Computed values

Crystal  Symmetry  Functional  Remark  Result
calcium iron americium oxide (CaFeAmO4)  Cmc21  r²SCAN+U shifted to the HSE06 gap  -  absorption threshold for vertical transitions at α = 1 μm⁻¹ 2.85 eV; calculated absorption edge offset above Eg 0.05 eV; absorption threshold for vertical transitions at α = 10 μm⁻¹ 3.01 eV; α_dir(589 nm) 0.00 per μm; ideal solar cell efficiency η (thickness L = 0.5 μm, direct absorption) 6.3 %
KAg2SbBr6  R3  r²SCAN+rVV10 shifted to the HSE06 gap  -  absorption threshold for vertical transitions at α = 1 μm⁻¹ 3.45 eV; calculated absorption edge offset above Eg 0.20 eV; absorption threshold for vertical transitions at α = 10 μm⁻¹ 3.75 eV; α_dir(589 nm) 0.00 per μm; ideal solar cell efficiency η (thickness L = 0.5 μm, direct absorption) 1.7 %
Pb(BF4)2  C2/m  r²SCAN shifted to the HSE06 gap + SOC  -  absorption threshold for vertical transitions at α = 1 μm⁻¹ 7.27 eV; calculated absorption edge offset above Eg 0.44 eV; absorption threshold for vertical transitions at α = 10 μm⁻¹ 7.32 eV; α_dir(589 nm) 0.00 per μm; ideal solar cell efficiency η (thickness L = 0.5 μm, direct absorption) 0.0 %
rubidium lithium erbium chloride (RbLiErCl5)  C2/c  r²SCAN+rVV10 shifted to the HSE06 gap  4f levels left out  absorption threshold for vertical transitions at α = 1 μm⁻¹ 6.65 eV; calculated absorption edge offset above Eg 0.21 eV; absorption threshold for vertical transitions at α = 10 μm⁻¹ 6.86 eV; α_dir(589 nm) 0.00 per μm; ideal solar cell efficiency η (thickness L = 0.5 μm, direct absorption) 0.0 %
Sr4SeS3  P4/mmm  r²SCAN+rVV10 shifted to the HSE06 gap  -  absorption threshold for vertical transitions at α = 1 μm⁻¹ 3.79 eV; calculated absorption edge offset above Eg 0.52 eV; absorption threshold for vertical transitions at α = 10 μm⁻¹ 3.97 eV; α_dir(589 nm) 0.00 per μm; ideal solar cell efficiency η (thickness L = 0.5 μm, direct absorption) 0.6 %
calcium zirconium oxide (Ca3Zr2O7)  Cmcm  r²SCAN shifted to the HSE06 gap  -  absorption threshold for vertical transitions at α = 1 μm⁻¹ 5.47 eV; calculated absorption edge offset above Eg 0.43 eV; absorption threshold for vertical transitions at α = 10 μm⁻¹ 6.12 eV; α_dir(589 nm) 0.00 per μm; ideal solar cell efficiency η (thickness L = 0.5 μm, direct absorption) 0.0 %
C32H26CoF6N4O6  P-1  r²SCAN+rVV10 shifted to the HSE06 gap  -  absorption threshold for vertical transitions at α = 1 μm⁻¹ 3.41 eV; calculated absorption edge offset above Eg 0.31 eV; absorption threshold for vertical transitions at α = 10 μm⁻¹ 4.92 eV; α_dir(589 nm) 0.00 per μm; ideal solar cell efficiency η (thickness L = 0.5 μm, direct absorption) 2.0 %
Tl2Sr(SeO3)2  C2/m  r²SCAN+rVV10 shifted to the HSE06 gap  -  absorption threshold for vertical transitions at α = 1 μm⁻¹ 3.90 eV; calculated absorption edge offset above Eg 0.56 eV; absorption threshold for vertical transitions at α = 10 μm⁻¹ 4.52 eV; α_dir(589 nm) 0.00 per μm; ideal solar cell efficiency η (thickness L = 0.5 μm, direct absorption) 0.1 %
Sr5Mn3O12F  P63/m  r²SCAN+U shifted to the HSE06 gap  -  absorption threshold for vertical transitions at α = 1 μm⁻¹ 3.57 eV; calculated absorption edge offset above Eg 0.00 eV; absorption threshold for vertical transitions at α = 10 μm⁻¹ 3.74 eV; α_dir(589 nm) 0.00 per μm; ideal solar cell efficiency η (thickness L = 0.5 μm, direct absorption) 1.0 %
Cs2MgSiS4  Fddd  r²SCAN+rVV10 shifted to the HSE06 gap  -  absorption threshold for vertical transitions at α = 1 μm⁻¹ 4.88 eV; calculated absorption edge offset above Eg 0.56 eV; absorption threshold for vertical transitions at α = 10 μm⁻¹ 5.26 eV; α_dir(589 nm) 0.00 per μm; ideal solar cell efficiency η (thickness L = 0.5 μm, direct absorption) 0.0 %
Hg3HfSe2F6  P-3m1  r²SCAN shifted to the HSE06 gap  -  absorption threshold for vertical transitions at α = 1 μm⁻¹ 4.83 eV; calculated absorption edge offset above Eg 0.40 eV; absorption threshold for vertical transitions at α = 10 μm⁻¹ 4.94 eV; α_dir(589 nm) 0.00 per μm; ideal solar cell efficiency η (thickness L = 0.5 μm, direct absorption) 0.0 %
Tl2(HF2)2F  P-1  r²SCAN shifted to the HSE06 gap  -  absorption threshold for vertical transitions at α = 1 μm⁻¹ 3.80 eV; calculated absorption edge offset above Eg 0.26 eV; absorption threshold for vertical transitions at α = 10 μm⁻¹ 3.81 eV; α_dir(589 nm) 0.00 per μm; ideal solar cell efficiency η (thickness L = 0.5 μm, direct absorption) 0.2 %
zirconium fluoride (ZrF4)  P-1  r²SCAN shifted to the HSE06 gap  -  absorption threshold for vertical transitions at α = 1 μm⁻¹ 8.12 eV; calculated absorption edge offset above Eg 0.37 eV; absorption threshold for vertical transitions at α = 10 μm⁻¹ 8.60 eV; α_dir(589 nm) 0.00 per μm; ideal solar cell efficiency η (thickness L = 0.5 μm, direct absorption) 0.0 %
SiS2  C2  r²SCAN+rVV10 shifted to the HSE06 gap  -  absorption threshold for vertical transitions at α = 1 μm⁻¹ 3.98 eV; calculated absorption edge offset above Eg 0.28 eV; absorption threshold for vertical transitions at α = 10 μm⁻¹ 4.37 eV; α_dir(589 nm) 0.00 per μm; ideal solar cell efficiency η (thickness L = 0.5 μm, direct absorption) 0.0 %
LiTi(CO3)(PO4)  P21  r²SCAN shifted to the HSE06 gap  -  absorption threshold for vertical transitions at α = 1 μm⁻¹ 4.82 eV; calculated absorption edge offset above Eg 0.10 eV; absorption threshold for vertical transitions at α = 10 μm⁻¹ 4.98 eV; α_dir(589 nm) 0.00 per μm; ideal solar cell efficiency η (thickness L = 0.5 μm, direct absorption) 0.0 %
Rb2FeIF6  I4/mmm  r²SCAN+U shifted to the HSE06 gap  -  absorption threshold for vertical transitions at α = 1 μm⁻¹ 3.55 eV; calculated absorption edge offset above Eg 0.32 eV; α_dir(589 nm) 0.00 per μm; ideal solar cell efficiency η (thickness L = 0.5 μm, direct absorption) 1.2 %